compound, symmetry, case, theory, median free path (heat carriers) [nm], median speed (heat carriers) [km/s], median lifetime (heat carriers) [ps]
Li6UO6, #166, at T = 600 K, r2SCAN meta-GGA, 18, 3.2, 5.8
As2O5, P41212, at 300 K, r2SCAN meta-GGA, 18, 3.0, 6.1